Task: estimate the r2SCAN+rVV10 and r2SCAN result for Bi2 O10 Te2 W1 [C2/c].
Answer: conduction-band Fröhlich electron–phonon coupling constant 2.77, polaron binding energy E_pol (electron) 148 meV, effective mass of the electron polaron 2.1 m₀, hole Fröhlich coupling constant 3.36, h⁺ polaron binding energy 181 meV and polaron-renormalised hole mass 3.8 m₀

Q: What does r2SCAN with HSE06 band edges give for Sn-site Al in zinc tin fluoride ZnSnF6 [R-3] (remark: further charges may be stable)?
A: The zero-phonon line for electron capture in charge state 0 is 3.84 eV, the Franck–Condon shift for electron capture at charge 0 is 2.53 eV, the mean phonon energy of the q → q − 1 electron-capture transition with q = 0 is 54 meV, the lower limit on the Huang–Rhys factor for electron capture by a center of charge 0 is 46.9, the classical barrier for nonradiative electron capture in the 0 charge state is 0.17 eV and the photoluminescence peak energy for radiative recombination of a conduction-band electron with the defect in charge state 0 is 1.30 eV.

Q: What does r2SCAN give for intermetallic HfTa3Ni2(110) surface [Fmm2] (no spin)?
A: The surface energy per unit area is 2.65 J/m².

Q: What does r2SCAN give for Sc6Ni5Ge [Immm]?
A: The mean interband ε″ (800–2500 nm) is 20.

Task: estimate the r2SCAN+U result for Al9 Ba1 Mn2 O20 Pb1 Sr1 [P1].
Answer: principal EFG component Vzz at the Ba site -15.8 ×10²¹ V/m², asymmetry parameter η of the Ba EFG tensor 0.81, Ba NQCC (absolute value) 89.9 MHz, maximum barium nuclear quadrupole resonance (NQR) frequency 49.7 MHz, principal EFG component Vzz at the Sr site -5.23 ×10²¹ V/m² and asymmetry parameter η of the Sr EFG tensor 0.23

Q: What does r2SCAN give for the scandium nickel platinum antimonide Sc2NiPtSb2 [Pm]?
A: The single-crystal elastic constant C44 is 64.1 GPa, the single-crystal elastic constant C55 is 63.9 GPa, the single-crystal elastic constant C66 is 65.1 GPa, the single-crystal elastic constant C15 is -3.8 GPa, the single-crystal elastic constant C25 is 5.3 GPa and the single-crystal elastic constant C35 is 0.7 GPa.

Task: estimate the r2SCAN result for the lithium barium samarium sulfide LiBaSmS3 [Pnma].
Answer: me* 0.50 m₀

Q: What does r2SCAN+rVV10 give for F9 Mo1 O1 Sb1 [P2_1/c]?
A: The constant-volume specific heat capacity at 298 K is 0.582 J/g·K.

Task: estimate the r2SCAN result for TiPd9Al2 [P4/mmm].
Answer: shear modulus G 66.5 GPa, elastic modulus 178 GPa, Poisson's ratio σ 0.34, mass per unit volume 10 g/cm3, bulk modulus of elasticity 186 GPa and universal elastic anisotropy (AU) 1.4

Task: estimate the r2SCAN result for intermetallic Y3IrAu2In3 [P-62m].
Answer: interband ε2 at 3 eV 11 and interband ε2 at 5 eV 7.6

Task: estimate the r2SCAN result for CuSeO4 [P21/m] (remark: without LO-TO splitting).
Answer: highest Γ-point phonon frequency 887 cm⁻¹

Q: What does r2SCAN+rVV10 give for the barium silver nitride Ba2AgN [Cmcm]?
A: The average net Bader charge per Ba atom is 1.24 e, the average net Bader charge per Ag atom is -0.70 e and the average net Bader charge per N atom is -1.78 e.

Q: What does r2SCAN+rVV10 give for the lanthanum yttrium zirconium oxide La2YZrO [P4/mmm]?
A: The L* is 83, the CIELAB a* is 1, the b* (CIELAB color) is 3 and the chroma in the CIE L*a*b* colour space is 3.

Task: estimate the r2SCAN shifted to the HSE06 gap result for the scandium neptunium oxide Sc6NpO12 [R-3].
Answer: long-wavelength index of refraction 2.06, ε∞ 4.26, index of refraction at 589 nm 2.11, long-wavelength refractive-index anisotropy 0.055, birefringence value (Δn) at λ = 589 nm 0.060 and V-number 34

Task: estimate the r2SCAN result for As1 Ca2 Ge3 Ir4 [P-4m2].
Answer: shear modulus G 42.2 GPa, elastic modulus 116 GPa, Poisson's ratio σ 0.37, mass per unit volume 10.5 g/cm3, bulk modulus of elasticity 149 GPa and universal elastic anisotropy (AU) 0.11

Q: What does r2SCAN+rVV10 give for Ge1 Mn1 Se3 [R-3] (at 300 K)?
A: The median velocity of phonons carrying heat along the worst-conducting direction is 1.4 km/s and the κ-weighted median phonon lifetime for transport along the least conductive direction is 25 ps.

Task: estimate the r2SCAN+rVV10 result for C22H16N2O12 [P-1].
Answer: me* 3.00 m₀

Task: estimate the PBEsol result for Sn4S5 [I4/m] (-1.2% biaxial strain in the (110) plane).
Answer: minimum optical phonon frequency ω_min at the Γ point (imaginary modes negative) 72.62 cm⁻¹

Q: What does r2SCAN give for Hf2TiN3 [I4/mmm]?
A: The principal EFG component Vzz at the Hf site is 2.92 ×10²¹ V/m², the asymmetry parameter η of the Hf EFG tensor is 0.00, the Hf NQCC (absolute value) is 238 MHz, the maximum hafnium nuclear quadrupole resonance (NQR) frequency is 51.0 MHz, the principal EFG component Vzz at the Ti site is -1.15 ×10²¹ V/m² and the asymmetry parameter η of the Ti EFG tensor is 0.00.

Task: estimate the r2SCAN+U result for Na6MnO4 [P63mc].
Answer: site-averaged Mn spin moment (incl. induced contributions) 5 μ_B

Task: estimate the r2SCAN result for As1 O4 Tl1 Zn1 [P2_1].
Answer: b-axis hole mass mh,b 1.7 m₀, hole band mass in a direction inclined at 8° to [001] 12 m₀ and hole effective mass mh* at 8° from the (100) normal 29 m₀

Q: What does r2SCAN give for GaAl7P2As6 [Pm] (-2% biaxial strain in the (100) plane)?
A: The mean atomic volume is 21.7 Å³ per atom.

Q: What does r2SCAN give for intermetallic Sc8RuZn2 [C2/m]?
A: The Js is 0.058 T and the spin polarisation P(EF) is 26 %.

Q: What does HSE06 give for a (100) film of zirconium germanide Zr2Ge (about 8 Å thick, with Sb for the outermost Ge)?
A: The WF is 3.73 eV.

Task: estimate the r2SCAN+rVV10 with HSE06 band edges result for F on Se's site in Al2TeSe2 [I41md] (in the growth that favours it most).
Answer: defect formation energy E^f for a mid-gap Fermi level 1.58 eV

Task: estimate the r2SCAN result for Cs2As3 [Fddd].
Answer: ΔHf -0.59 eV atom⁻¹

Task: estimate the r2SCAN+rVV10 result for δ-Sb2Te.
Answer: L* 88, CIELAB a* 1, b* (CIELAB color) -3 and chroma in the CIE L*a*b* colour space 3

Q: What does HSE06 give for the potassium tantalum fluoride K2TaF7 [Pnma]?
A: The theoretical minimum direct band gap is 7.99 eV, the theoretical Eg^SOC is 7.91 eV and the theoretical smallest same-k valence-to-conduction gap with SOC is 7.91 eV.

Task: estimate the r2SCAN result for Ag7Zn5Sn [Imm2].
Answer: average net Bader charge per Ag atom -0.16 e, average net Bader charge per Zn atom 0.18 e and average net Bader charge per Sn atom 0.21 e

Q: What does r2SCAN give for Y2AgZn16 [R3m]?
A: The principal EFG component Vzz at the Ag site is -1.51 ×10²¹ V/m² and the asymmetry parameter η of the Ag EFG tensor is 0.00.

Task: estimate the r2SCAN+rVV10 result for Cu1 Ga1 Ge1 Te4 [I-4] (at 600 K).
Answer: phonon frequency below which 50% of the heat is carried for a grain size of 100 nm 40 cm⁻¹ and phonon frequency below which 90% of the heat is carried for a grain size of 100 nm 72 cm⁻¹

Task: estimate the r2SCAN+rVV10 result for R-3m RbDyS2(10-14) grown on Pm-3m BaSnO3(110).
Answer: interfacial work of separation 0.833 J/m², minimum distance across the interface d_min 2.24 Å and interface dipole -0.122 eV